Within PBEsol+DMFT at 600 K, paramagnetic, LiCo2O4 (space group C2/c) (double counting: following, bands: pbesol, kelvin: 600) is found to have a paramagnet's largest lasting local moment along one axis by DMFT of 1.03 μB and a largest instantaneous local moment along one axis by DMFT of 1.54 μB.